Calculated properties

With MACE-MPA-0 (machine-learned potential), we obtain for YIr2Sn in I4/mmm a volume of the conventional unit cell (Z = 2) of 147.7 Å³.

With r²SCAN, we obtain for ScMo3 in P3m1 a unit cell volume of 210.8 Å³ and a number of atoms in the cell of 12.

Calculations on ScTiCu4ZnAl in P4/mmm with r²SCAN yield a volume of the conventional unit cell (Z = 1) of 110.7 Å³.

With r²SCAN, we obtain for BaAl2SnO6 in I-42m a volume of the unit cell of 218.8 Å³ and a number of formula units Z of 2.

With PBEsol, we obtain for In10SbP3As6 in P1 a unit cell volume of 559.4 Å³, a number of formula units Z of 1 and a volume per atom of 27.97 Å³.

Calculations on K2MnPF in P4/nmm with r²SCAN yield a volume of the conventional unit cell of 440.4 Å³ and a number of formula units Z of 4.

With PBEsol, we obtain for Mg4Se3Te in Cm a unit cell volume of 445.1 Å³, a number of formula units Z of 2 and a volume per atom of 27.82 Å³.

Calculations on K2CaZnSTe2 in Cm with PBEsol yield a cell volume V of 454.2 Å³ and a number of atoms in the cell of 14.

Calculations on Pb4HgSnS6 in P-3m1 with PBE yield a unit cell volume of 308.1 Å³, a number of atoms in the cell of 12 and a volume per atom of 25.68 Å³.

With r²SCAN, we obtain for ScHf5N5 in C2/m a unit cell volume (Z = 2) of 276.1 Å³.

With MACE-MPA-0 (machine-learned potential), we obtain for Ir2PtAl4 in C2/m a unit cell volume (14 atoms) of 246.9 Å³.

With PET-OMat-S (machine-learned potential), we obtain for Ta4Rh in I4/m a unit cell volume of 173.7 Å³ and a number of formula units Z of 2.

Calculations on C30H20 in P-1 with HSE06+D3 yield a cell volume of 987.0 Å³, a number of formula units Z of 2 and a volume per atom of 9.870 Å³.

Calculations on Y2FePt3Si4 in P-4m2 with r²SCAN yield a volume of the unit cell of 167.6 Å³, a number of formula units Z of 1 and a volume per atom of 16.76 Å³.

With SevenNet-0 (machine-learned potential), we obtain for LuIrSi3 in I4mm a unit-cell volume (10 atoms) of 168.9 Å³.

Calculations on Hf3Pt3Ge2C in I-4m2 with PBEsol yield a conventional cell volume of 325.2 Å³ and a number of atoms in the cell of 18.

Calculations on Ag2GaAlTe4 in I-4 with r²SCAN yield a conventional cell volume (16 atoms) of 491.5 Å³.

Calculations on HgAs2O6 in P-31m with LDA yield a conventional cell volume of 101.2 Å³, a number of atoms in the cell of 9 and a volume per atom of 11.24 Å³.

Calculations on Mo5Sn in Cmmm with MACE-MPA-0 (machine-learned potential) yield a unit cell volume of 197.6 Å³ and a number of atoms in the cell of 12.

With HSE06+D3, we obtain for CuN3 in I41/amd a cell volume V (Z = 8) of 421.8 Å³.

Calculations on BaCaAg2S2F2 in P4mm with PBEsol yield a conventional cell volume of 146.7 Å³, a number of formula units Z of 1 and a volume per atom of 18.33 Å³.

With HSE06, we obtain for Mg3NbAu4 in P4/mmm a conventional cell volume (8 atoms) of 139.9 Å³.

With HSE06+D3, we obtain for AgC12As4N12F31 in P1 a volume of the unit cell (Z = 1) of 831.0 Å³.

With RPBE, we obtain for AlB2-type ScB2 a unit cell volume of 30.75 Å³ and a number of atoms in the cell of 3.